Computed values

Crystal  Symmetry  Method  Result
hexagonal Nb15Si4N21  P-6m2  r²SCAN  cell volume V (Z = 1) 432.0 Å³; volume per atom 10.80 Å³
rhombohedral ordered Sc0.75In0.25N  R-3m  AM05  unit cell volume (hexagonal axes) 276.8 Å³; number of atoms in the cell 24
tetragonal LiHgPdF6  P42nm  r²SCAN  unit-cell volume 238.5 Å³; number of atoms in the cell 18
cubic Hf7Nb2N9  Fm-3m  r²SCAN  conventional cell volume (Z = 12) 2465 Å³; volume per atom 11.41 Å³
tetragonal Pd3Ag2  P4/mmm  HSE  cell volume (10 atoms) 159.4 Å³
orthorhombic Ti2Cu3  Cmcm  r²SCAN  cell volume 271.4 Å³; number of atoms in the cell 20
tetragonal TaMo7  P4/mmm  r²SCAN  cell volume 127.6 Å³; number of formula units Z 1
monoclinic KLiZnO2  C2/m  HSE06+D3  cell volume V (20 atoms) 254.8 Å³
hexagonal Y3NiGa3Si2  P-62m  GGA-PBEsol  unit-cell volume (Z = 1) 163.6 Å³; volume per atom 18.18 Å³
triclinic InSeO3F  P-1  SevenNet-l3i5+D3(BJ) (machine-learned potential)  volume of the unit cell (Z = 2) 174.6 Å³
MgTaZn2  Fm-3m  LDA  volume of the conventional unit cell (Z = 4) 244.7 Å³; volume per atom 15.29 Å³
hexagonal Sc2AlBi3  P-6m2  r²SCAN+rVV10  unit cell volume (Z = 1) 163.3 Å³
FeTiN2  P4/mmm  r²SCAN  cell volume (Z = 1) 37.56 Å³
orthorhombic ZnSi2O5  Pnnm  r²SCAN  cell volume 350.1 Å³; number of formula units Z 4
monoclinic GaI (gallium monoiodide)  C2/m  PET-OMAD-S+D3(BJ) (machine-learned potential)  cell volume (8 atoms) 273.2 Å³; volume per atom 34.15 Å³
orthorhombic ordered Co2Ge0.5Si0.5  Pmc21  GGA-PBEsol  cell volume V (12 atoms) 128.0 Å³